Simulation summary

| crystal | symmetry | functional | remark | result |
|---|---|---|---|---|
| manganese cobalt germanide (Mn3Co4Ge) | #139 | r2SCAN | - | volume of the unit cell (Z = 2) 183.8 Å³ |
| Be6CdHgS8 | F-43m | HSE06 | - | unit cell volume (64 atoms) 1079 Å³ |
| CsTaW6SbO24(NO2) | #146 | r²SCAN+U | - | unit cell volume (hexagonal axes) 1653 Å³; number of formula units Z 3 |
| Zn2NCl | #122 | r²SCAN+rVV10 | - | cell volume 258.9 Å³; number of atoms in the cell 16; volume per atom 16.18 Å³ |
| Cr5Si3 | I4/mcm | PBEsol | - | unit cell volume (Z = 4) 366.1 Å³ |
| BaAsBS4 | #12 | PBEsol | - | cell volume V 682.4 Å³; number of formula units Z 4 |
| USbAs | #129 | r2SCAN | - | unit cell volume 149.1 Å³; number of atoms in the cell 6; volume per atom 24.85 Å³ |
| BaTeF6 | #225 | HSE06 | - | unit-cell volume (32 atoms) 810.4 Å³ |
| K2FeC2O6 | Fdd2 | PBE+U | - | cell volume (Z = 8) 1410 Å³ |
| hafnium molybdenum carbide (HfMo2C2) | #166 | PBEsol | - | unit cell volume (hexagonal axes, Z = 3) 182.2 Å³ |
| indium gallium nitride (In2GaN3) | #156 | PBE | - | cell volume 87.93 Å³; number of atoms in the cell 6 |
| cubic diamond (carbon) | - | r2SCAN | - | cell volume V (8 atoms) 45.12 Å³ |
| Nb-Pt compound Nb8Pt | #69 | GFN1-xTB (tight binding) | - | conventional cell volume 661.6 Å³; number of formula units Z 4 |
| BeSiAsP | #9 | r²SCAN+rVV10 | - | unit-cell volume (Z = 4) 282.6 Å³ |
| Zr-Ag compound ZrAg5 | #12 | r2SCAN | - | unit cell volume 216.5 Å³; number of atoms in the cell 12 |
| Pb2V2O5(SeO3)2 | #2 | BLYP | - | unit cell volume 539.2 Å³; number of atoms in the cell 34 |
| Co3Ni | Pm-3m | PBEsol | - | unit cell volume (Z = 1) 41.64 Å³ |
| Pt-Ni-Cu compound Pt5NiCu6 | #71 | EAM (force field) | - | volume of the conventional unit cell 298.0 Å³; number of atoms in the cell 24; volume per atom 12.42 Å³ |
| rubidium lithium zirconium fluoride (RbLiZrF6) | #149 | PET-MAD-S 1.6 (machine-learned potential) | - | volume of the conventional unit cell (9 atoms) 153.9 Å³; volume per atom 17.10 Å³ |
| GaAl2PSb2 | #156 | PBEsol | - | unit cell volume (6 atoms) 155.6 Å³ |
| Ti-Nb-V-W compound TiNbVW | #216 | MACE-MPA-0 (machine-learned potential) | - | unit cell volume 255.9 Å³; number of formula units Z 4 |
| Ca5Ag12ZnTe12 | P-31m | HSEsol | - | cell volume V 779.4 Å³; number of formula units Z 1 |
| CdBi2O | Pmna | r2SCAN | - | conventional cell volume (Z = 14) 1369 Å³ |
| Hg2Mn3S2Te3 | #160 | r2SCAN | not the ground state | cell volume V (hexagonal axes, Z = 3) 879.9 Å³ |